Calculated properties

Task: estimate the r²SCAN result for monoclinic Y2Mo2Ge2C [C2/m] (remark: metallic, and in good metals electrons carry most of the heat).
Answer: ratio of bulk modulus to shear modulus 1.88, longitudinal sound velocity 5.83 km/s, S-wave velocity VS 3.25 km/s, mean sound velocity vm 3.62 km/s, Debye temperature TD 411 K and glass limit of κ_lat 1.0 W/(m·K)

Q: What does r2SCAN+U give for MgCoF4 [I41md]?
A: The ratio of bulk modulus to shear modulus is 2.55, the longitudinal sound velocity is 6.54 km/s, the S-wave velocity VS is 3.32 km/s, the mean sound velocity vm is 3.72 km/s, the Debye temperature TD is 494 K and the glass limit of κ_lat is 1.5 W/(m·K).

Q: What does r2SCAN+U+rVV10 give for FeTa2F12 [P-1]?
A: The ratio of bulk modulus to shear modulus is 1.58, the longitudinal sound velocity is 2.84 km/s, the S-wave velocity VS is 1.67 km/s, the mean sound velocity vm is 1.85 km/s, the Debye temperature TD is 232 K and the glass limit of κ_lat is 0.61 W/(m·K).

Q: What does r2SCAN+rVV10 give for C19H16N2O4 [P1]?
A: The ratio of bulk modulus to shear modulus is 2.15, the longitudinal sound velocity is 4.46 km/s, the S-wave velocity VS is 2.39 km/s, the mean sound velocity vm is 2.67 km/s, the Debye temperature TD is 382 K and the glass limit of κ_lat is 1.2 W/(m·K).

Task: estimate the r2SCAN+rVV10 result for hexagonal CsGdS2 [P6_3/mmc].
Answer: ratio of bulk modulus to shear modulus 1.71, longitudinal sound velocity 4.03 km/s, S-wave velocity VS 2.31 km/s, mean sound velocity vm 2.57 km/s, Debye temperature TD 248 K and glass limit of κ_lat 0.51 W/(m·K)

Task: estimate the r²SCAN result for cubic Mg6GaO8 [Fm-3m] (remark: metallic, and in good metals electrons carry most of the heat).
Answer: ratio of bulk modulus to shear modulus 1.52, longitudinal sound velocity 8.49 km/s, S-wave velocity VS 5.03 km/s, mean sound velocity vm 5.57 km/s, Debye temperature TD 773 K and glass limit of κ_lat 2.2 W/(m·K)

Q: What does r²SCAN give for orthorhombic Y2AuSi3 [Fmmm] (remark: metallic, and in good metals electrons carry most of the heat)?
A: The ratio of bulk modulus to shear modulus is 1.65, the longitudinal sound velocity is 5.55 km/s, the S-wave velocity VS is 3.21 km/s, the mean sound velocity vm is 3.57 km/s, the Debye temperature TD is 392 K and the glass limit of κ_lat is 0.91 W/(m·K).

Task: estimate the r²SCAN result for orthorhombic Ti2GaSi3 [Amm2] (remark: metallic, and in good metals electrons carry most of the heat).
Answer: ratio of bulk modulus to shear modulus 1.23, longitudinal sound velocity 7.65 km/s, S-wave velocity VS 4.77 km/s, mean sound velocity vm 5.26 km/s, Debye temperature TD 641 K and glass limit of κ_lat 1.6 W/(m·K)